Computed values

Q: What does DFT-r2SCAN give for a neutral lead vacancy defect (Vac_Pb) in PX-phase PbTiO3 (Pb-rich)?
A: The change in total magnetic moment is 0.0 Bohr magnetons.

Task: estimate the DFT-r2SCAN result for intermetallic CrFePt2 in I-4m2.
Answer: magnetic moment per atom 0.05 μB/atom

Q: What does DFT-r2SCAN give for marcasite-type RuSb2 in Pnnm?
A: The per-axis rms displacement of Ru atoms from equilibrium at 298 K is 0.058 Å and the per-axis rms displacement of Sb atoms from equilibrium at 298 K is 0.065 Å.

Q: What does DFT-r2SCAN give for PtAg3 in Pm-3m?
A: The electronic density of states near the Fermi level (within about 0.2 eV) is 0.254 states/eV per atom, the ⟨v_F⟩ is 9.449 10⁵ m/s, the Hill shear modulus is 38.73 GPa, the Young's modulus (Voigt–Reuss–Hill average) is 106.1 GPa, the relative total energy (I4/mmm phase taken as zero) is -5.84 meV atom⁻¹ and the Poisson's ratio ν_H in the Hill approximation is 0.370.

Task: estimate the HSE06 with spin–orbit coupling result for negative charge carriers (e⁻) in Sr3Si2B6O16 in P-1.
Answer: S at carrier concentration 1e+18 cm⁻³ and T = 300 K -408 μV K⁻¹, S at carrier concentration 1e+19 cm⁻³ and T = 300 K -217 μV K⁻¹, S at carrier concentration 1e+20 cm⁻³ and T = 300 K -73 μV K⁻¹ and S at carrier concentration 1e+21 cm⁻³ and T = 300 K -32 μV K⁻¹

Q: What does DFT-r2SCAN give for hafnium zirconium nitride (Hf3Zr4N7) in C2/m?
A: The electronic density of states near the Fermi level (within about 0.4 eV) is 0.314 states/eV per atom.

Q: What does r2SCAN+rVV10 give for rubidium manganese selenide (Rb3Mn2Se4) in C2/c?
A: The Fermi-level density of states is 0.30 per eV per atom.

Q: What does r2SCAN+U give for AcFeSbO6 in P-31c?
A: The number of 3d electrons per iron atom in filled states is 5.6, the centre of gravity of the occupied Fe 3d states with respect to the top of the valence band is -5.91 eV, the number of 6d electrons per actinium atom in filled states is 0.9, the centre of gravity of the occupied Ac 6d states with respect to the top of the valence band is -3.24 eV, the number of 5f electrons per actinium atom in filled states is 0.4 and the centre of gravity of the occupied Ac 5f states with respect to the top of the valence band is -2.66 eV.